When Ru2PdNiSiGe3 (space group Pm) is calculated with PET-OMat-S (machine-learned potential) (remark: doubtful: a label or description may not fit the structure that was computed), the total energy with respect to the Cm-ordered phase is 0.467 meV atom⁻¹.
We ran r2SCAN-L on LuPd<sub>3</sub>Au (space group P-1) (remark: doubtful: it includes the strain energy of another functional's geometry) and found that its total energy with respect to the Cm-ordered phase is 11.55 meV atom⁻¹.
We ran HSE06+D3(BJ) on Ga4TeS3 (space group Pm) (P1 order with 39% unlike pairs) (remark: doubtful: it includes the strain energy of another functional's geometry) and found that its total energy with respect to the Cm-ordered phase is -0.655 meV atom⁻¹.